Simulation summary

At the r2SCAN+rVV10 with HSE06 band edges level, Te vacancy in MgZnTe2 [I-42d] (in the growth that favours it most) (remark: further charges may be stable) shows a defect formation energy at the valence band maximum (q = +2) of 0.19 eV, a defect formation energy at the valence band maximum (q = +1) of 1.56 eV, a defect formation energy at the valence band maximum (q = 0) of 2.79 eV, a defect formation energy at the valence band maximum (q = -1) of 4.81 eV, a defect formation energy at the valence band maximum (q = -2) of 6.89 eV and a defect formation energy at the valence band maximum (q = -3) of 10.17 eV.
At the r2SCAN+rVV10 level, C$_{11}$H$_{19}$NO$_6$ [P2$_1$] shows an average net Bader charge per C atom of 0.64 e, an average net Bader charge per H atom of 0.08 e, an average net Bader charge per O atom of -1.20 e and an average net Bader charge per N atom of -1.29 e.
According to MACE-MPA-0 (machine-learned potential), CuGd$_2$O$_4$ [I4/mmm] (-2.4% uniaxial strain along [100]) has an E(ε) − E(0) of 4.725 meV atom⁻¹ and a uniaxial tensile stress (negative in compression) of -4.915 GPa.
According to DFT (r2SCAN), RhBiSe [P2$_1$3] has an average volume per atom of 21.2 Å³ per atom.
According to DFT (PBEsol), ordered Sn$_{0.1}$Si$_{0.3}$Ge$_{0.6}$ [Cm] (+2.25% shear strain between [010] and [100]) (remark: doubtful: the gap is so narrow that the bands may be crossed or inverted) has a calculated VBM–CBM gap of 0.14 eV.
According to r2SCAN with HSE06 band edges, Zn on Pd's site in Sr2ZnPdO5 [Cmc21] (in equilibrium with the phases into which the crystal would decompose) (remark: further charges may be stable) has a defect formation energy at the valence band maximum (q = 0) of 2.49 eV, a defect formation energy at the valence band maximum (q = -1) of 2.93 eV and a defect formation energy at the valence band maximum (q = -2) of 3.69 eV.
According to DFT (PBEsol), ZnNiTe [F-43m] has an average volume per atom of 17.3 Å³ per atom.
At the DFT (r2SCAN) level, NbEuBa$_2$O$_6$ [C2/c] shows an absolute value of eQV_zz/h at the niobium nucleus of 2.86 MHz and a position of the highest-frequency peak in the niobium NQR spectrum of 0.452 MHz.
At the DFT (r2SCAN) level, Ba$_7$Ge$_6$ [Pnma] shows an elastic stiffness C11 of 38.5 GPa, an elastic stiffness C12 of 14.0 GPa, an elastic stiffness C13 of 20.8 GPa, an elastic stiffness C22 of 49.8 GPa, an elastic stiffness C23 of 21.5 GPa and an elastic stiffness C33 of 52.6 GPa.
At the hybrid DFT (HSE06) level, Sn$_3$Te$_2$S [Immm] shows a calculated VBM–CBM gap of 0.00 eV.
According to DFT (r2SCAN), GaAuBa [P2$_1$3] has a first-neighbor distance r(Au–Ga) of 2.52 Å and a first-neighbor distance r(Ba–Au) of 3.34 Å.
According to r2SCAN with HSE06 band edges, the point defect H$_{i}$ in Nb$_2$Ca$_4$O$_9$ [P2$_1$/c] (in the growth that favours it most) (remark: further charges may be stable) has a defect formation energy at the valence band maximum (q = +1) of -2.11 eV and a defect formation energy at the valence band maximum (q = -1) of 6.23 eV.